{"compound": "monoclinic MgMnO5P", "space_group": "#9", "method": "r2SCAN+U", "heat capacity at 50 K and constant volume [J/(mol K)]": 14.4, "heat capacity at 100 K and constant volume [J/(mol K)]": 49.6, "heat capacity at 200 K and constant volume [J/(mol K)]": 102.4, "heat capacity at 298 K and constant volume [J/(mol K)]": 134.4, "heat capacity at 600 K and constant volume [J/(mol K)]": 175.2, "heat capacity at 1000 K and constant volume [J/(mol K)]": 189.6}
{"compound": "orthorhombic FFeO", "space_group": "#31", "method": "r2SCAN+U", "heat capacity at 50 K and constant volume [J/(mol K)]": 6.6, "heat capacity at 100 K and constant volume [J/(mol K)]": 24.3, "heat capacity at 200 K and constant volume [J/(mol K)]": 48.3, "heat capacity at 298 K and constant volume [J/(mol K)]": 59.4, "heat capacity at 600 K and constant volume [J/(mol K)]": 70.2, "heat capacity at 1000 K and constant volume [J/(mol K)]": 73.2}
{"compound": "HfZr2Pt4Sb4", "space_group": "I-42m", "method": "r2SCAN", "heat capacity at 50 K and constant volume [J/(mol K)]": 96, "heat capacity at 100 K and constant volume [J/(mol K)]": 195, "heat capacity at 200 K and constant volume [J/(mol K)]": 250, "heat capacity at 298 K and constant volume [J/(mol K)]": 263, "heat capacity at 600 K and constant volume [J/(mol K)]": 272, "heat capacity at 1000 K and constant volume [J/(mol K)]": 273}
{"compound": "β-BaMo2O9Te", "method": "r2SCAN", "heat capacity at 50 K and constant volume [J/(mol K)]": 57, "heat capacity at 100 K and constant volume [J/(mol K)]": 121, "heat capacity at 200 K and constant volume [J/(mol K)]": 200, "heat capacity at 298 K and constant volume [J/(mol K)]": 244, "heat capacity at 600 K and constant volume [J/(mol K)]": 296, "heat capacity at 1000 K and constant volume [J/(mol K)]": 313}
{"compound": "orthorhombic ClISn", "space_group": "#62", "method": "r2SCAN+rVV10", "heat capacity at 50 K and constant volume [J/(mol K)]": 42.0, "heat capacity at 100 K and constant volume [J/(mol K)]": 61.5, "heat capacity at 200 K and constant volume [J/(mol K)]": 70.8, "heat capacity at 298 K and constant volume [J/(mol K)]": 72.9, "heat capacity at 600 K and constant volume [J/(mol K)]": 74.4, "heat capacity at 1000 K and constant volume [J/(mol K)]": 74.7}
{"compound": "orthorhombic Ga2SSe2", "space_group": "#44", "method": "r2SCAN+rVV10", "heat capacity at 50 K and constant volume [J/(mol K)]": 37.5, "heat capacity at 100 K and constant volume [J/(mol K)]": 74.5, "heat capacity at 200 K and constant volume [J/(mol K)]": 105.5, "heat capacity at 298 K and constant volume [J/(mol K)]": 115.0, "heat capacity at 600 K and constant volume [J/(mol K)]": 122.0, "heat capacity at 1000 K and constant volume [J/(mol K)]": 124.0}
{"compound": "tetragonal ordered BeTe0.75Se0.25", "space_group": "#115", "method": "r2SCAN", "heat capacity at 50 K and constant volume [J/(mol K)]": 11.0, "heat capacity at 100 K and constant volume [J/(mol K)]": 21.2, "heat capacity at 200 K and constant volume [J/(mol K)]": 34.4, "heat capacity at 298 K and constant volume [J/(mol K)]": 41.0, "heat capacity at 600 K and constant volume [J/(mol K)]": 47.4, "heat capacity at 1000 K and constant volume [J/(mol K)]": 49.0}
{"compound": "tetragonal Bi2OSr4", "space_group": "#107", "method": "r2SCAN+rVV10", "heat capacity at 50 K and constant volume [J/(mol K)]": 88.2, "heat capacity at 100 K and constant volume [J/(mol K)]": 135.1, "heat capacity at 200 K and constant volume [J/(mol K)]": 161.0, "heat capacity at 298 K and constant volume [J/(mol K)]": 168.0, "heat capacity at 600 K and constant volume [J/(mol K)]": 172.9, "heat capacity at 1000 K and constant volume [J/(mol K)]": 174.3}
{"compound": "CaZnSn", "space_group": "P63mc", "method": "r2SCAN", "heat capacity at 50 K and constant volume [J/(mol K)]": 27.6, "heat capacity at 100 K and constant volume [J/(mol K)]": 54.0, "heat capacity at 200 K and constant volume [J/(mol K)]": 68.4, "heat capacity at 298 K and constant volume [J/(mol K)]": 72.0, "heat capacity at 600 K and constant volume [J/(mol K)]": 74.1, "heat capacity at 1000 K and constant volume [J/(mol K)]": 74.7}
{"compound": "orthorhombic BaFe2GdO5", "space_group": "#51", "method": "r2SCAN+U", "heat capacity at 50 K and constant volume [J/(mol K)]": 38.7, "heat capacity at 100 K and constant volume [J/(mol K)]": 91.8, "heat capacity at 200 K and constant volume [J/(mol K)]": 157.5, "heat capacity at 298 K and constant volume [J/(mol K)]": 187.2, "heat capacity at 600 K and constant volume [J/(mol K)]": 213.3, "heat capacity at 1000 K and constant volume [J/(mol K)]": 220.5}
{"compound": "monoclinic GaO6PdTe", "space_group": "#15", "method": "r2SCAN", "heat capacity at 50 K and constant volume [J/(mol K)]": 18.0, "heat capacity at 100 K and constant volume [J/(mol K)]": 57.6, "heat capacity at 200 K and constant volume [J/(mol K)]": 124.2, "heat capacity at 298 K and constant volume [J/(mol K)]": 163.8, "heat capacity at 600 K and constant volume [J/(mol K)]": 206.1, "heat capacity at 1000 K and constant volume [J/(mol K)]": 216.9}
{"compound": "tetragonal NiP2Zr", "space_group": "#129", "method": "r2SCAN", "heat capacity at 50 K and constant volume [J/(mol K)]": 14.0, "heat capacity at 100 K and constant volume [J/(mol K)]": 46.0, "heat capacity at 200 K and constant volume [J/(mol K)]": 78.4, "heat capacity at 298 K and constant volume [J/(mol K)]": 89.2, "heat capacity at 600 K and constant volume [J/(mol K)]": 96.8, "heat capacity at 1000 K and constant volume [J/(mol K)]": 98.8}
{"compound": "trigonal AgF6RhZn", "space_group": "#163", "method": "r2SCAN", "heat capacity at 50 K and constant volume [J/(mol K)]": 48.6, "heat capacity at 100 K and constant volume [J/(mol K)]": 100.8, "heat capacity at 200 K and constant volume [J/(mol K)]": 163.8, "heat capacity at 298 K and constant volume [J/(mol K)]": 190.8, "heat capacity at 600 K and constant volume [J/(mol K)]": 215.1, "heat capacity at 1000 K and constant volume [J/(mol K)]": 220.5}
{"compound": "Zn4B6O12S", "space_group": "I-43m", "method": "r2SCAN", "heat capacity at 50 K and constant volume [J/(mol K)]": 32, "heat capacity at 100 K and constant volume [J/(mol K)]": 108, "heat capacity at 200 K and constant volume [J/(mol K)]": 230, "heat capacity at 298 K and constant volume [J/(mol K)]": 327, "heat capacity at 600 K and constant volume [J/(mol K)]": 476, "heat capacity at 1000 K and constant volume [J/(mol K)]": 534}
{"compound": "orthorhombic MgO5V2", "space_group": "#63", "method": "r2SCAN+U", "heat capacity at 50 K and constant volume [J/(mol K)]": 16.8, "heat capacity at 100 K and constant volume [J/(mol K)]": 52.0, "heat capacity at 200 K and constant volume [J/(mol K)]": 111.2, "heat capacity at 298 K and constant volume [J/(mol K)]": 144.0, "heat capacity at 600 K and constant volume [J/(mol K)]": 180.8, "heat capacity at 1000 K and constant volume [J/(mol K)]": 192.0}
{"compound": "B2 SbU", "measured": "SbU (Fm-3m): heat capacity = 75 J/(mol K) (298.15 K, read from small graph, uncharacterised sample)", "method": "r2SCAN+rVV10", "heat capacity at 50 K and constant volume [J/(mol K)]": 27.6, "heat capacity at 100 K and constant volume [J/(mol K)]": 42.0, "heat capacity at 200 K and constant volume [J/(mol K)]": 47.8, "heat capacity at 298 K and constant volume [J/(mol K)]": 48.8, "heat capacity at 600 K and constant volume [J/(mol K)]": 49.6, "heat capacity at 1000 K and constant volume [J/(mol K)]": 49.8}
{"compound": "GdOBr", "space_group": "P4/nmm", "method": "r2SCAN+rVV10", "heat capacity at 50 K and constant volume [J/(mol K)]": 23.4, "heat capacity at 100 K and constant volume [J/(mol K)]": 41.7, "heat capacity at 200 K and constant volume [J/(mol K)]": 58.5, "heat capacity at 298 K and constant volume [J/(mol K)]": 65.7, "heat capacity at 600 K and constant volume [J/(mol K)]": 72.3, "heat capacity at 1000 K and constant volume [J/(mol K)]": 73.8}
{"compound": "orthorhombic Ca2MgSb2", "space_group": "#36", "method": "r2SCAN+rVV10", "heat capacity at 50 K and constant volume [J/(mol K)]": 45.0, "heat capacity at 100 K and constant volume [J/(mol K)]": 86.5, "heat capacity at 200 K and constant volume [J/(mol K)]": 112.0, "heat capacity at 298 K and constant volume [J/(mol K)]": 118.5, "heat capacity at 600 K and constant volume [J/(mol K)]": 123.0, "heat capacity at 1000 K and constant volume [J/(mol K)]": 124.0}
{"compound": "trigonal BaO3Sr2", "space_group": "#164", "method": "r2SCAN", "heat capacity at 50 K and constant volume [J/(mol K)]": 35.4, "heat capacity at 100 K and constant volume [J/(mol K)]": 82.8, "heat capacity at 200 K and constant volume [J/(mol K)]": 123.6, "heat capacity at 298 K and constant volume [J/(mol K)]": 136.8, "heat capacity at 600 K and constant volume [J/(mol K)]": 146.4, "heat capacity at 1000 K and constant volume [J/(mol K)]": 148.2}
{"compound": "orthorhombic AuCsF4", "space_group": "#71", "method": "r2SCAN", "heat capacity at 50 K and constant volume [J/(mol K)]": 56.4, "heat capacity at 100 K and constant volume [J/(mol K)]": 86.4, "heat capacity at 200 K and constant volume [J/(mol K)]": 115.2, "heat capacity at 298 K and constant volume [J/(mol K)]": 129.6, "heat capacity at 600 K and constant volume [J/(mol K)]": 143.4, "heat capacity at 1000 K and constant volume [J/(mol K)]": 147.6}
{"compound": "orthorhombic CdC2H3PO3·H2O", "space_group": "#31", "method": "r2SCAN+rVV10", "heat capacity at 50 K and constant volume [J/(mol K)]": 38, "heat capacity at 100 K and constant volume [J/(mol K)]": 79, "heat capacity at 200 K and constant volume [J/(mol K)]": 130, "heat capacity at 298 K and constant volume [J/(mol K)]": 166, "heat capacity at 600 K and constant volume [J/(mol K)]": 230, "heat capacity at 1000 K and constant volume [J/(mol K)]": 266}
{"compound": "six-layer hexagonal BaO3Ru", "method": "r2SCAN", "heat capacity at 50 K and constant volume [J/(mol K)]": 22.0, "heat capacity at 100 K and constant volume [J/(mol K)]": 52.0, "heat capacity at 200 K and constant volume [J/(mol K)]": 87.0, "heat capacity at 298 K and constant volume [J/(mol K)]": 103.5, "heat capacity at 600 K and constant volume [J/(mol K)]": 118.5, "heat capacity at 1000 K and constant volume [J/(mol K)]": 122.5}
{"compound": "rhombohedral CeRbS2", "space_group": "#166", "method": "r2SCAN+rVV10", "heat capacity at 50 K and constant volume [J/(mol K)]": 35.6, "heat capacity at 100 K and constant volume [J/(mol K)]": 68.4, "heat capacity at 200 K and constant volume [J/(mol K)]": 89.6, "heat capacity at 298 K and constant volume [J/(mol K)]": 94.8, "heat capacity at 600 K and constant volume [J/(mol K)]": 98.4, "heat capacity at 1000 K and constant volume [J/(mol K)]": 99.2}
{"compound": "Zr5Pb3Si", "space_group": "P63/mcm", "method": "r2SCAN", "heat capacity at 50 K and constant volume [J/(mol K)]": 81.0, "heat capacity at 100 K and constant volume [J/(mol K)]": 154.8, "heat capacity at 200 K and constant volume [J/(mol K)]": 200.7, "heat capacity at 298 K and constant volume [J/(mol K)]": 212.4, "heat capacity at 600 K and constant volume [J/(mol K)]": 221.4, "heat capacity at 1000 K and constant volume [J/(mol K)]": 223.2}
{"compound": "trigonal CrErO6Te", "space_group": "#163", "method": "r2SCAN+U", "heat capacity at 50 K and constant volume [J/(mol K)]": 21.6, "heat capacity at 100 K and constant volume [J/(mol K)]": 58.5, "heat capacity at 200 K and constant volume [J/(mol K)]": 123.3, "heat capacity at 298 K and constant volume [J/(mol K)]": 162.9, "heat capacity at 600 K and constant volume [J/(mol K)]": 205.2, "heat capacity at 1000 K and constant volume [J/(mol K)]": 216.9}
{"compound": "monoclinic BiCa2CrO6", "space_group": "#11", "method": "r2SCAN+U", "heat capacity at 50 K and constant volume [J/(mol K)]": 27, "heat capacity at 100 K and constant volume [J/(mol K)]": 82, "heat capacity at 200 K and constant volume [J/(mol K)]": 162, "heat capacity at 298 K and constant volume [J/(mol K)]": 200, "heat capacity at 600 K and constant volume [J/(mol K)]": 235, "heat capacity at 1000 K and constant volume [J/(mol K)]": 244}
{"compound": "hexagonal Hf2N2Se", "space_group": "#194", "method": "r2SCAN", "heat capacity at 50 K and constant volume [J/(mol K)]": 22.5, "heat capacity at 100 K and constant volume [J/(mol K)]": 53.5, "heat capacity at 200 K and constant volume [J/(mol K)]": 83.5, "heat capacity at 298 K and constant volume [J/(mol K)]": 100.0, "heat capacity at 600 K and constant volume [J/(mol K)]": 117.0, "heat capacity at 1000 K and constant volume [J/(mol K)]": 122.0}
{"compound": "triclinic C18H20MnN4O8", "space_group": "#2", "method": "r2SCAN+rVV10", "heat capacity at 50 K and constant volume [J/(mol K)]": 117, "heat capacity at 100 K and constant volume [J/(mol K)]": 230, "heat capacity at 200 K and constant volume [J/(mol K)]": 377, "heat capacity at 298 K and constant volume [J/(mol K)]": 505, "heat capacity at 600 K and constant volume [J/(mol K)]": 801, "heat capacity at 1000 K and constant volume [J/(mol K)]": 1000}
{"compound": "trigonal Ba2O2SeTeZn2", "space_group": "#156", "method": "r2SCAN", "heat capacity at 50 K and constant volume [J/(mol K)]": 72.8, "heat capacity at 100 K and constant volume [J/(mol K)]": 128.8, "heat capacity at 200 K and constant volume [J/(mol K)]": 169.6, "heat capacity at 298 K and constant volume [J/(mol K)]": 183.2, "heat capacity at 600 K and constant volume [J/(mol K)]": 195.2, "heat capacity at 1000 K and constant volume [J/(mol K)]": 197.6}
{"compound": "monoclinic Cd2HgSe3", "space_group": "#9", "method": "r2SCAN+rVV10", "heat capacity at 50 K and constant volume [J/(mol K)]": 71.4, "heat capacity at 100 K and constant volume [J/(mol K)]": 114.6, "heat capacity at 200 K and constant volume [J/(mol K)]": 139.2, "heat capacity at 298 K and constant volume [J/(mol K)]": 144.6, "heat capacity at 600 K and constant volume [J/(mol K)]": 148.2, "heat capacity at 1000 K and constant volume [J/(mol K)]": 149.4}
{"compound": "tetragonal CaFS2Sn", "space_group": "#129", "method": "r2SCAN+rVV10", "heat capacity at 50 K and constant volume [J/(mol K)]": 27.5, "heat capacity at 100 K and constant volume [J/(mol K)]": 68.0, "heat capacity at 200 K and constant volume [J/(mol K)]": 103.0, "heat capacity at 298 K and constant volume [J/(mol K)]": 114.0, "heat capacity at 600 K and constant volume [J/(mol K)]": 122.0, "heat capacity at 1000 K and constant volume [J/(mol K)]": 123.5}
{"compound": "Ba2CoTiO6", "space_group": "C2/m", "method": "r2SCAN+U", "heat capacity at 50 K and constant volume [J/(mol K)]": 41, "heat capacity at 100 K and constant volume [J/(mol K)]": 95, "heat capacity at 200 K and constant volume [J/(mol K)]": 166, "heat capacity at 298 K and constant volume [J/(mol K)]": 201, "heat capacity at 600 K and constant volume [J/(mol K)]": 235, "heat capacity at 1000 K and constant volume [J/(mol K)]": 244}